When the tetragonal Mo2N (001)/half-Heusler NbFeSb (100) contact is calculated with r2SCAN+rVV10 with HSE06 band edges (remark: this method failed a lab check: a barrier's change between two metals on one substrate), the electron barrier is 0.53 eV and the hole barrier is 0.72 eV. When AgTa2 (Fmmm, no. 69) is calculated with PBEsol (remark: without LO-TO splitting), the top optical phonon is 176 cm-1. We ran r2SCAN+U on Ti6Ba2O13 (C2/m, no. 12) and found that its vibrational free energy (50 K) is 65 meV/atom, its vibrational free energy (100 K) is 64 meV/atom, its vibrational free energy (200 K) is 55 meV/atom, its vibrational free energy (298 K) is 39 meV/atom, its vibrational free energy (600 K) is -47 meV/atom and its vibrational free energy (1000 K) is -216 meV/atom. We ran r2SCAN on AlCrRu2 (P4/mmm, no. 123) and found that its electrons per atom (filled shells, Ru 4d) is 7.4, its band centre from the Fermi level (filled shells, Ru 4d) is -2.81 eV, its electrons per atom (filled shells, Cr 3d) is 4.9, its band centre from the Fermi level (filled shells, Cr 3d) is -2.47 eV, its electrons per atom (filled shells, Al 3p) is 2.1 and its band centre from the Fermi level (filled shells, Al 3p) is -3.94 eV. When KCuTiTeSeS (P21/m) is calculated with r2SCAN, the energy above hull is 32 meV/atom, the cohesive energy is 3.95 eV/atom, the density is 4.57 g/cm³ and the formation energy with spin-orbit coupling is -1.087 eV/atom. When BiSr6P2I3 (C2/m, no. 12) is calculated with r2SCAN+rVV10, the field gradient Vzz (Bi) is 13.7 ×10²¹ V/m², the field gradient's asymmetry (Bi) is 0.96, the quadrupole coupling size (Bi) is 140 MHz, the highest NQR line (Bi) is 21.4 MHz, the field gradient Vzz (P) is 1.44 ×10²¹ V/m² and the field gradient's asymmetry (P) is 0.60. When Sc8O7N (R-3m, no. 166) is calculated with r2SCAN, the shear modulus is 121 GPa and the Young's modulus is 300 GPa. When the (110) surface of BiMg2VO6 (Cmcm) (ending in MgO over 2 O, from the bulk band edges) is calculated with r2SCAN, the surface ionization energy is 6.55 eV. When Bi_Si in diamond cubic elemental silicon (Fd-3m, no. 227) (in the growth that favours it most) is calculated with r2SCAN with HSE06 band edges (remark: further charges may be stable), the formation energy with Fermi level at valence band top (charge +1) is 0.91 eV and the formation energy with Fermi level at valence band top (charge 0) is 2.03 eV. We ran r2SCAN on strontium hexaluminate (SrAl12O19) (P63mc, no. 186) (remark: signs depend on the cell's orientation) and found that its electrons' part of the Pockels coefficient (r33) is 0.06 pm/V, its electrons' part of the Pockels coefficient (r51) is -0.03 pm/V and its electrons' part of the Pockels coefficient (r13) is -0.03 pm/V. When FeV3 (Pm-3n, no. 223) is calculated with r2SCAN, the field gradient Vzz (V) is 4.80 ×10²¹ V/m², the field gradient's asymmetry (V) is 0.03, the quadrupole coupling size (V) is 6.03 MHz, the highest NQR line (V) is 1.29 MHz and the field gradient Vzz (Fe) is 0.00 ×10²¹ V/m². We ran r2SCAN with HSE06 band edges on PtSi on top of InAlP2 (001) (remark: this method failed a lab check: a barrier's change between two contacts on one III–V crystal; this method failed a lab check: a barrier's change between two nitrides or other such compounds on Si or Ge) and found that its electron barrier is 1.28 eV and its hole barrier is 0.95 eV.